| crystal | symmetry | system | method | remark | result |
|---|---|---|---|---|---|
| 6H-CdI2 | P-3m1 | 2D sheet, 3 monolayers | PET-OMat-S+D3(BJ) (machine-learned potential) | - | cleavage energy 0.2 J m-2 |
| Fe3N2NaO2 | R-3m | - | DFT-r2SCAN | the magnetic order is undecided | largest atomic magnetic moment 3.76 μB; net magnetization 0.00 T; magnitude of the spin polarization at the Fermi level 0.0 %; E(lowest non-FM order) − E(FM) -71 meV per magnetic atom |
| BaFLiS | P4/nmm | - | DFT-r2SCAN | - | mass density 4.07 g cm⁻³; energy above the lowest-energy combination of other phases 36 meV/atom; atomization energy per atom 4.63 eV atom⁻¹ |
| double perovskite Ca2FeO6Os | - | - | r²SCAN+U | - | volume per atom 11 A^3/atom |
| BNbTi | P3m1 | - | DFT-PBEsol | - | D(E) averaged from about 0.2 eV below to about 0.2 eV above E_F 0.732 states/eV per atom; mean Fermi velocity ⟨v_F⟩ 2.679 10⁵ m/s; G_VRH 66.41 GPa; polycrystalline Young's modulus (Hill) 172.9 GPa; second-order elastic constant C11 314.7 GPa; second-order elastic constant C12 80.72 GPa |
| K2NiF4-type CdCl4Cs2 | I4/mmm | - | r²SCAN+U, scaled to measurement | - | E_em(Mn²⁺) from r²SCAN+U 2.06 eV |
| IrSbTe | P213 | - | r²SCAN with spin-orbit coupling | - | proportion of conduction band edge spin polarization along one axis, r2SCAN meta-GGA 33 %; r2SCAN spin splitting at the conduction band minimum 0.000 meV; r2SCAN spin splitting at the valence band maximum 49 meV; r2SCAN Rashba coefficient α_R at the CBM 0.06 eV Å; r2SCAN VBM valley splitting 49 meV |
| B2NP | P3m1 | - | GFN1-xTB (tight binding) | - | minimum optical phonon frequency ω_min at the Γ point (imaginary modes negative) 267.0 1/cm |
| MgB2C2 | Cmce | - | DFT-HSE06 | - | formation energy per atom -0.2 eV atom⁻¹ |
| CdS2Zn | P3m1 | - | DFT-PBEsol | - | formation energy per atom -0.7 eV atom⁻¹ |
| Mo3S4Se2 | Cm | 2D sheet, 2 monolayers | PBE+D3(BJ) | - | cleavage energy 0.6 J m-2 |
| FePt3V2 | Cmmm | - | DFT-r2SCAN | - | energy above the lowest-energy combination of other phases 29 meV/atom; N(E_F) 0.59 per eV per atom |
| Ruddlesden-Popper Ba2O4Sn | I4/mmm | under 1.5 GPa pressure | DFT-PBEsol | - | minimum optical phonon frequency ω_min at the Γ point (imaginary modes negative) 89.72 1/cm; orientation-averaged phonon thermal conductivity at 300 K 4.997 W m-1 K-1; basal-plane (⊥ c) lattice thermal conductivity at T = 300 K 5.299 W m-1 K-1; lattice contribution to the c-axis thermal conductivity at 300 K 4.391 W m-1 K-1; average lattice thermal conductivity of the isotopically pure crystal at 300 K 5.020 W m-1 K-1 |
| As2HfMn | Pnnm | - | DFT-r2SCAN | - | theoretical band-gap energy 0.0 eV |
| Al2NiSi3Y3 | Amm2 | - | DFT-r2SCAN | - | mass density 4.53 g cm⁻³; energy above the lowest-energy combination of other phases 82 meV/atom; atomization energy per atom 4.96 eV atom⁻¹; N(E_F) 0.40 per eV per atom |
| LiSb | P4/mmm | substitutional Au on the Li site, 1 out of 16 | SCAN | doubtful | D(E) averaged from about 0.4 eV below to about 0.4 eV above E_F 0.342 states/eV per atom |